DFT results

formula	functional	remark	phonon entropy S_ph (T = 300 K) [k_B per atom]	zero point energy E_ZP [meV per atom]
titanium silicon oxide glass (Ti0.88Si0.12O2)	r2SCAN+rVV10	a learned potential made the glass	2.00	78.5
amorphous Ge18Te52S30	r2SCAN+rVV10	a learned potential made the glass; the alloy has partly unmixed	5.05	28.3
Si0.87N0.13:H glass (23 at.% H, 2.330 g/cm3)	r2SCAN+rVV10	a learned potential made the glass	1.88	105
indium gallium hafnium oxide glass (Ga/(In+Ga+Hf) = 0.13, Hf/(In+Ga+Hf) = 0.09)	r2SCAN+rVV10	a learned potential made the glass	2.63	61.8
Zr–Al–Si glass (51 at.% Zr, 28 at.% Al and 21 at.% Si)	DFT (r2SCAN)	a learned potential made the glass	3.51	38.8
Hf-Y-O-N glass (cation ratio Hf:Y = 53:47, N/(N+O) = 0.22)	r2SCAN+rVV10	a learned potential made the glass	2.56	63.2
Fe–Ni–B glass (81 at.% Fe, 7 at.% Ni and 12 at.% B)	DFT (r2SCAN)	a learned potential made the glass	3.24	43.5
Fe–Co–B glass (43 at.% Fe, 32 at.% Co and 25 at.% B)	DFT (r2SCAN)	a learned potential made the glass	2.86	51.5
Zr–W–Al glass (54 at.% Zr, 28 at.% W and 18 at.% Al)	DFT (r2SCAN)	a learned potential made the glass	4.33	29.5
amorphous Ge37As30S33	r2SCAN+rVV10	a learned potential made the glass	4.07	34.5
amorphous Al57Si43 oxynitride with 49% N	r2SCAN+rVV10	a learned potential made the glass	1.42	100
Si-B-Sr-O-N glass (cation ratio Si:B:Sr = 53:25:22, N/(N+O) = 0.42)	r2SCAN+rVV10	a learned potential made the glass	1.79	103
Si-Mg-O-N glass (cation ratio Si:Mg = 93:7, N/(N+O) = 0.82)	r2SCAN+rVV10	a learned potential made the glass	1.29	109
Si-Al-B-O-N glass (cation ratio Si:Al:B = 68:26:6, N/(N+O) = 0.45)	r2SCAN+rVV10	a learned potential made the glass	1.42	106
Fe–Ni–B glass (77 at.% Fe, 9 at.% Ni and 14 at.% B)	DFT (r2SCAN)	a learned potential made the glass; some cells are partly ordered	3.15	45.3
amorphous Hf51Al36Zr13 oxide	r2SCAN+rVV10	a learned potential made the glass	2.13	75.2